First-principles data

compound, space group, method, result
Cd3Zn2SeS4, "Cm, monoclinic", MACE-MPA-0 (machine-learned potential), unit cell volume 488.8 Å³; number of formula units Z 2; volume per atom 24.44 Å³
SnMoS3Te, "P3m1, trigonal", r2SCAN+D3(BJ), unit cell volume 138.9 Å³; number of formula units Z 1
MoW3O12, Cm, HSE06, unit cell volume 444.7 Å³; number of formula units Z 2
YHfPt4Si2, "P-6m2, hexagonal", PET-OMat-S (machine-learned potential), unit cell volume 140.5 Å³; number of atoms in the cell 8
InAl2P3, "P3m1, trigonal", GFN1-xTB (tight binding), unit cell volume 138.6 Å³; number of atoms in the cell 6
gaspéite (nickel carbonate), -, r2SCAN+U, unit cell volume (hexagonal axes) 270.0 Å³; number of formula units Z 6; volume per atom 9.000 Å³
SrMgZnGa2, I-4m2, optB88-vdW, unit cell volume (10 atoms) 221.3 Å³; volume per atom 22.13 Å³
GaAl4As5, "R3m, rhombohedral", PBEsol, unit cell volume (hexagonal axes) 686.4 Å³; number of formula units Z 3
Ca3Ga2Te2O12, "P1, triclinic", r2SCAN, unit cell volume 221.0 Å³; number of atoms in the cell 19
KLiCd2Bi2, "Amm2, orthorhombic", r2SCAN, unit cell volume 379.8 Å³; number of formula units Z 2
Mg5Se4S, "Immm, orthorhombic", r2SCAN, unit cell volume 398.0 Å³; number of atoms in the cell 20
MgAu4In, "Cmmm, orthorhombic", r2SCAN, unit cell volume 219.5 Å³; number of formula units Z 2
AlNbO4 (aluminum niobate), "I41md, tetragonal", r2SCAN, unit cell volume 247.5 Å³; number of formula units Z 4; volume per atom 10.31 Å³
CsCl-type TiRu, -, LAK, unit cell volume 29.94 Å³; number of atoms in the cell 2
CsRbPbSi, "I41/a, tetragonal", r2SCAN, unit cell volume (Z = 16) 2634 Å³
Ta2CP, "P63/mmc, hexagonal", r2SCAN, unit cell volume (Z = 2) 107.8 Å³